Simulation summary

r2SCAN predicts that BaCuGeIn2 (space group I4mm) has an electrons per atom (filled shells, In 5p) of 2.2, a band centre from the Fermi level (filled shells, In 5p) of -3.14 eV, an electrons per atom (filled shells, Ge 4s) of 1.5, a band centre from the Fermi level (filled shells, Ge 4s) of -8.22 eV, an electrons per atom (filled shells, Ge 4p) of 3.2 and a band centre from the Fermi level (filled shells, Ge 4p) of -2.45 eV. r2SCAN gives Co3Ga2Mn3 (space group Pmmm) a volume of 13 Å³ per atom.